First-principles data

With r²SCAN+rVV10, we obtain for NO₅P [P2₁] a cell volume V of 169.7 Å³ and a number of atoms in the cell of 14.